orthorhombic LaPuS3 (Pnma, No. 62); DFT-r2SCAN; formation energy -2.35 eV/atom